Calculated properties

Crystal & Symmetry & Theory & Unit cell volume (184 atoms) [Å³] \\
\hline
LaV₂Al₂₀ & Fd3̄m & vdW-DF3-opt2 & 3076 \\